DFT results

Formula; Symmetry; Method; Result
Sr₅As₂OSe; Cmc2₁; r²SCAN+rVV10; "mean Bader basin volume (Sr) 20.6 Å³; mean Bader basin volume (As) 46.4 Å³; mean Bader basin volume (O) 18.9 Å³; mean Bader basin volume (Se) 40.6 Å³"
FeNi₂Au; I4/mmm; DFT (r2SCAN); "mean Bader basin volume (Fe) 10.5 Å³; mean Bader basin volume (Ni) 11.3 Å³; mean Bader basin volume (Au) 17.6 Å³"
Y₂HfO₅; Cmcm; DFT (r2SCAN); "mean Bader basin volume (Y) 13.2 Å³; mean Bader basin volume (Hf) 10.6 Å³; mean Bader basin volume (O) 17.3 Å³"
Zn₂Ga₅Al₂; Ima2; DFT (r2SCAN); "mean Bader basin volume (Zn) 17.0 Å³; mean Bader basin volume (Ga) 19.4 Å³; mean Bader basin volume (Al) 13.3 Å³"